DFT results

formula & space group & theory & remark & result \\
\hline
rhombohedral LuAP & R3m & PBEsol & - & unit cell volume (hexagonal axes, 15 atoms) 150.5 Å³ \\
RbMgAgTe2 & I-4m2 & PET-OMat-S (machine-learned potential) & - & unit cell volume 330.2 Å³; number of atoms in the cell 10 \\
monoclinic La3Au2Ga2 & C2/m & HSE06 & - & unit cell volume (Z = 2) 378.3 Å³; volume per atom 27.02 Å³ \\
orthorhombic PtCuZn & Cmmm & r2SCAN & - & unit cell volume 160.6 Å³; number of atoms in the cell 12; volume per atom 13.38 Å³ \\
trigonal V2SiMoC4 & P3m1 & PBEsol & - & unit cell volume 90.54 Å³; number of atoms in the cell 8 \\
monoclinic CaCuO2 & P21/m & r2SCAN+U & - & unit cell volume (8 atoms) 98.40 Å³ \\
cubic ZrCoCu4 & F-43m & r2SCAN & doubtful & unit cell volume 318.5 Å³; number of atoms in the cell 24 \\
IrWO5 & Amm2 & r2SCAN & - & unit cell volume 184.2 Å³; number of formula units Z 2 \\
trigonal TlSrUBr6 & P-31c & r2SCAN+U & - & unit cell volume (Z = 2) 726.5 Å³; volume per atom 40.36 Å³ \\
monoclinic ordered Ta0.5Nb0.5PtPd4 & C2/m & HISS & - & unit cell volume (24 atoms) 363.3 Å³; volume per atom 15.14 Å³ \\
monoclinic Sc6Bi2SbS3 & C2/m & rMS-RPBEl & - & unit cell volume (24 atoms) 529.1 Å³; volume per atom 22.05 Å³ \\
triclinic CrIBr2 & P1 & r2SCAN+rVV10 & - & unit cell volume 234.8 Å³; number of atoms in the cell 8 \\
trigonal PtReSe4 & P3m1 & rev-vdW-DF2 & - & unit cell volume 129.5 Å³; number of formula units Z 1 \\
In3GaSb4 & P-43m & PBE & - & unit cell volume 278.8 Å³; number of formula units Z 1 \\
orthorhombic CsMg2Hg2As3 & Pmmm & PBEsol & - & unit cell volume (Z = 1) 211.9 Å³; volume per atom 26.49 Å³ \\
rhombohedral Ag12Au3Te6SBr & R3 & r2SCAN+rVV10 & - & unit cell volume (hexagonal axes) 1605 Å³; number of atoms in the cell 69 \\
tetragonal Ba2(PO4)I & I4/mcm & r2SCAN+rVV10 & - & unit cell volume 626.6 Å³; number of atoms in the cell 32 \\
monoclinic PdPtGeSi & Pm & r2SCAN & - & unit cell volume 125.0 Å³; number of atoms in the cell 8 \\
CoNi2Pt3Cu6 & C2/m & SevenNet-0 (machine-learned potential) & - & unit cell volume (24 atoms) 308.6 Å³; volume per atom 12.86 Å³ \\
tetragonal Ti2W2RuCu3 & I4mm & PBE & - & unit cell volume (Z = 2) 232.2 Å³; volume per atom 14.51 Å³ \\
hexagonal SrZn2 & P63/mmc & r2SCAN+D3(BJ) & - & unit cell volume (12 atoms) 258.9 Å³ \\
rocksalt yttrium monocarbide & - & SevenNet-l3i5 (machine-learned potential) & - & unit cell volume (Z = 4) 132.1 Å³ \\
rhombohedral In3Te4 & R-3m & r2SCAN+rVV10 & - & unit cell volume (hexagonal axes, 21 atoms) 653.1 Å³; volume per atom 31.10 Å³ \\
monoclinic Cs2RbCr3Se6 & Cm & PET-OMat-S (machine-learned potential) & - & unit cell volume 633.0 Å³; number of formula units Z 2 \\